Computed values

CaAgTi(PO$_{4}$)$_{3}$ (R3c, no. 161) was studied in r2SCAN meta-GGA, where its electron mass (in the ab plane) equals 3.0 m_e and its electron mass (along c) equals 2.9 m_e.